Calculated properties

Compound, Symmetry, Theory, Calculated band gap E_g [eV]
monoclinic LiY3MgAs4, P2/m, HSE06, 0.11
half-Heusler MgPtSb, F-43m, HSE12s, 0.00